{"compound": "Mg5Ag4Al", "space_group": "No. 123", "method": "DFT-r2SCAN", "(ρλ)_max (worst transport axis) [×10⁻¹⁶ Ω m²]": 12.1}
{"compound": "Sc2WSi2", "space_group": "No. 127", "method": "DFT-r2SCAN", "partial DOS of Sc 3d states at EF per eV and Sc atom": 0.51, "partial DOS of W 5d states at EF per eV and W atom": 1.03, "partial DOS of Si 3p states at EF per eV and Si atom": 0.11}